First-principles data

formula & space group & theory & highest spin moment of any atom [μB] \\
\hline
MnPtSe$_{4}$ & C2/m, #12 & HSE06 & 3.820 \\